Calculated properties

| crystal | symmetry | theory | E_form [eV atom⁻¹] | experiment |
|---|---|---|---|---|
| TiKCl3 | No. 15 | r²SCAN+U+rVV10 | -2.04 | - |
| AlS4 | No. 141 | r²SCAN+rVV10 | -0.36 | - |
| BaGe5 | No. 191 | PBEsol | -0.24 | - |
| CaPb(BO3)2 | R-3 | r2SCAN | -2.35 | - |
| cotunnite HfO2 | - | r2SCAN | -3.69 | HfO2 (phase not stated): formation enthalpy = -271 kcal/mol (298 K) |
| SnGeSi | No. 44 | PBEsol | 0.09 | - |
| NbS2Br2 | No. 12 | r²SCAN+rVV10 | -1.01 | - |
| Ag2Cs4Te3 | No. 63 | r2SCAN | -0.83 | - |